[EAM (force field)] AuPtPd2 in P4/mmm, cell parameters taken from Pd2CoAu: lowest Γ-point phonon frequency excluding acoustic modes (imaginary reported as negative) = 81.30 cm⁻¹
[DFT-r2SCAN] MnCo5S8 in F-43m: computed direct gap E_g^dir = 0.63 eV
[r2SCAN+rVV10] HgCl2 in Pnma, (111) surface: surface energy per unit area = 0.21 J m⁻²
[HSEsol] Al6MoNb in P4/mmm, -4.5% uniaxial strain parallel to [001]: atomic volume = 14.6 Å3/atom
[DFT-r2SCAN] LaMgZn4 in P6/mmm: density of electronic states at ε_F = 0.57 per eV per atom
[PET-OMat-S (machine-learned potential)] Fe2Pb2OS2F2 in I4/mmm, at p = 4 GPa: lowest Γ-point phonon frequency excluding acoustic modes (imaginary reported as negative) = 48.21 cm⁻¹
[HSE06 + SOC] Ba3NF3 in P21/m, electron transport: Seebeck coefficient (1e+18 cm⁻³ doping, 600 K) = -582 μV/K, Seebeck coefficient (1e+19 cm⁻³ doping, 600 K) = -384 μV/K, Seebeck coefficient (1e+20 cm⁻³ doping, 600 K) = -190 μV/K, Seebeck coefficient (1e+21 cm⁻³ doping, 600 K) = -59 μV/K
[PBE+U] GaRh5Gd in R-3: a-axis lattice constant = 5.141 Å, cell parameter along the c axis = 30.60 Å
[DFT-r2SCAN] Sc4GaGeN in Cmcm: 3d-projected local density of states at the Fermi level per eV per scandium atom = 0.16, 4s-projected local density of states at the Fermi level per eV per gallium atom = 0.001, 4p-projected local density of states at the Fermi level per eV per gallium atom = 0.052, 4s-projected local density of states at the Fermi level per eV per germanium atom = 0.001, 4p-projected local density of states at the Fermi level per eV per germanium atom = 0.020, 2p-projected local density of states at the Fermi level per eV per nitrogen atom = 0.005
[DFT-r2SCAN] NiMnV6 in Pm-3: wavelength of the dip in reflectivity = 400 nm, dip reflectance = 56 %
[DFT-r2SCAN] Al9Ni2Sr in P6/mmm: ρλ product along the least favorable axis = 21.3 ×10⁻¹⁶ Ω m²
[HISS+SOC] Cu2TiSe3 in C2/m: computed smallest valence-to-conduction band gap at the same k-point = 1.309 eV